{"compound": "orthorhombic NaInGeO₄", "space_group": "Pnma", "method": "derived from HSE06, and from the study of self-trapping (r²SCAN, with the carrier's self-interaction removed), with any spin-orbit correction", "calculated energy gap, corrected for any spin-orbit coupling, minus the depth of the self-trapped hole (STH) state measured from the VBM [eV]": 2.26}
{"compound": "monoclinic Sc₂GeO₅", "space_group": "C2/c", "method": "derived from HSE06, and from the study of self-trapping (r²SCAN, with the carrier's self-interaction removed), with any spin-orbit correction", "calculated energy gap, corrected for any spin-orbit coupling, minus the depth of the self-trapped hole (STH) state measured from the VBM [eV]": 3.63}
{"compound": "orthorhombic Na₃GaSiO₅", "space_group": "Pna2₁", "method": "derived from HSE06, and from the study of self-trapping (r²SCAN, with the carrier's self-interaction removed), with any spin-orbit correction", "calculated energy gap, corrected for any spin-orbit coupling, minus the depth of the self-trapped hole (STH) state measured from the VBM [eV]": 2.64}
{"compound": "LiTeOF5", "space_group": "P1", "method": "derived from HSE06, and from the study of self-trapping (r²SCAN+rVV10, with the carrier's self-interaction removed), with any spin-orbit correction", "calculated energy gap, corrected for any spin-orbit coupling, minus the depth of the self-trapped hole (STH) state measured from the VBM [eV]": 1.86}
{"compound": "tetragonal Rb₂TeO₂F₄", "space_group": "I4/mmm", "method": "derived from HSE06, and from the study of self-trapping (r²SCAN+rVV10, with the carrier's self-interaction removed), with any spin-orbit correction", "calculated energy gap, corrected for any spin-orbit coupling, minus the depth of the self-trapped hole (STH) state measured from the VBM [eV]": 2.47}